At the PBEsol+DMFT level, Si1 V2 [I4/mcm, no. 140] (with the lattice vectors of Ta2Si) shows a γel of 12.438 mJ/(mol K²).

At the r2SCAN+rVV10 level, Au1 S1 Y3 [Pnma, no. 62] shows an energy above hull (E_hull) of 37 meV atom⁻¹, a cohesive energy Ec of 5.30 eV atom⁻¹, a density of states at the Fermi level of 0.43 per eV per atom, an unrenormalized Sommerfeld coefficient γ0 of 5.05 mJ/(mol K²), a crystallographic density Dx of 6.63 g cm⁻³ and a formation enthalpy with spin-orbit coupling of -1.332 eV atom⁻¹.

At the PET-MAD, harmonic, at constant volume, on a structure that the potential relaxed and DFT didn't level, BaAu3GaS4 [P212121] shows a harmonic heat capacity at 298 K by a learned potential of 207.0 J/(mol K).

According to r2SCAN+rVV10, Sb1 Te4 Ti1 [C2/m, no. 12] has an energy above hull (E_hull) of 50 meV atom⁻¹, a cohesive energy Ec of 3.37 eV atom⁻¹, a density of states at the Fermi level of 0.52 per eV per atom, an unrenormalized Sommerfeld coefficient γ0 of 7.38 mJ/(mol K²), a crystallographic density Dx of 6.25 g cm⁻³ and a formation enthalpy with spin-orbit coupling of -0.420 eV atom⁻¹.

At the r2SCAN+rVV10 level, Rb3MnSc3Te8 [R-3m] shows an energy above hull (E_hull) of 52 meV atom⁻¹, a cohesive energy Ec of 3.79 eV atom⁻¹, a density of states at the Fermi level of 0.24 per eV per atom, an unrenormalized Sommerfeld coefficient γ0 of 8.5 mJ/(mol K²), a crystallographic density Dx of 4.70 g cm⁻³ and a formation enthalpy with spin-orbit coupling of -1.210 eV atom⁻¹.

At the r2SCAN level, La1 Si2 Zn2 [I4/mmm, no. 139] shows an energy above hull (E_hull) of 33 meV atom⁻¹, a cohesive energy Ec of 3.71 eV atom⁻¹, a density of states at the Fermi level of 0.35 per eV per atom, an unrenormalized Sommerfeld coefficient γ0 of 4.20 mJ/(mol K²) and a crystallographic density Dx of 5.81 g cm⁻³.

At the r2SCAN+U+rVV10 level, CdI2-type VCl2 [P-3m1] shows an isochoric heat capacity CV at T = 50 K of 14.1 J/(mol K), an isochoric heat capacity CV at T = 100 K of 39.0 J/(mol K), an isochoric heat capacity CV at T = 200 K of 61.8 J/(mol K), an isochoric heat capacity CV at T = 298 K of 68.4 J/(mol K), an isochoric heat capacity CV at T = 600 K of 73.2 J/(mol K) and an isochoric heat capacity CV at T = 1000 K of 74.1 J/(mol K). Experiment gives it a heat capacity of 72.22 J/(mol K) (298 K).

At the PET-OMAD-S (machine-learned potential) level, In1 P1 S2 Se2 [P1, no. 1] shows a frequency of the lowest Γ-point optical mode (negative values denote imaginary frequencies) of 59.60 1/cm, a mean coefficient of linear thermal expansion at T = 300 K of 18.59 ppm/K, an overall Grueneisen parameter (T = 300 K) of 0.690, a heat capacity at 300 K under constant pressure of 135.78 J/(mol K) and an entropy at 298.15 K of 208.02 J/(mol K).

According to r2SCAN, quasi-harmonic to first order, at constant pressure, with the electrons' part, if any, Ag2 S3 Si1 [P21/c, no. 14] has a constant-pressure heat capacity Cp at 300 K computed with the r2SCAN functional of 135.6 J/(mol K).

According to r2SCAN, Hf1 O4 Zr1 [I41/a, no. 88] has a mean coefficient of linear thermal expansion at T = 300 K of 11.16 ppm/K, a linear thermal expansivity normal to the c-axis at 300 K of 9.073 ppm/K, a linear thermal expansion coefficient parallel to the c axis at 300 K of 15.33 ppm/K, an overall Grueneisen parameter (T = 300 K) of 2.261, a heat capacity at 300 K under constant pressure of 115.56 J/(mol K) and an entropy at 298.15 K of 115.68 J/(mol K).

According to r2SCAN, Au1 Ir1 S2 [R-3m, no. 166] has a phonon contribution to the entropy (T = 50 K) of 18.4 J/(mol K), a phonon contribution to the entropy (T = 100 K) of 43.6 J/(mol K), a phonon contribution to the entropy (T = 200 K) of 86.0 J/(mol K), a phonon contribution to the entropy (T = 298 K) of 118.8 J/(mol K), a phonon contribution to the entropy (T = 600 K) of 183.2 J/(mol K) and a phonon contribution to the entropy (T = 1000 K) of 233.2 J/(mol K).

According to PBEsol, Ba1 F1 Mg1 Sb1 [P4/nmm, no. 129] has a frequency of the lowest Γ-point optical mode (negative values denote imaginary frequencies) of 66.59 1/cm, a mean coefficient of linear thermal expansion at T = 300 K of 16.67 ppm/K, an overall Grueneisen parameter (T = 300 K) of 1.320, a heat capacity at 300 K under constant pressure of 96.40 J/(mol K) and an entropy at 298.15 K of 146.12 J/(mol K).

According to r2SCAN+rVV10, harmonic, Cu2 Si1 Sr1 Te4 [I-42m, no. 121] (element: Cu) has a r2SCAN ratio of the top to the bottom of the first phonon gap (1 if gapless) of 1.08, a zero-point energy EZP from r2SCAN phonons of 23.2 meV atom⁻¹, a harmonic vibrational entropy at 298 K from r2SCAN of 357.6 J/(mol K), an average vibrational frequency of Cu (r2SCAN) of 86 1/cm, a copper mean force constant ⟨F⟩ calculated with r2SCAN of 33 N/m and a 1D u_rms(Cu) at 0 K (r2SCAN) of 0.0628 Å.

According to PBEsol+DMFT, Al2 Ni1 Ru4 W1 [R-3m, no. 166] ((10-10) biaxial strain, ε = +1.2%) has a γel of 16.632 mJ/(mol K²).

According to r2SCAN+rVV10, Cs2 Te2 [Pbam, no. 55] has a phonon contribution to the entropy (T = 50 K) of 60.0 J/(mol K), a phonon contribution to the entropy (T = 100 K) of 117.6 J/(mol K), a phonon contribution to the entropy (T = 200 K) of 183.2 J/(mol K), a phonon contribution to the entropy (T = 298 K) of 222.4 J/(mol K), a phonon contribution to the entropy (T = 600 K) of 291.6 J/(mol K) and a phonon contribution to the entropy (T = 1000 K) of 342.4 J/(mol K).

According to PBEsol+DMFT, Nb2 O6 Ta1 [P42/mnm, no. 136] has a γel of 8.586 mJ/(mol K²).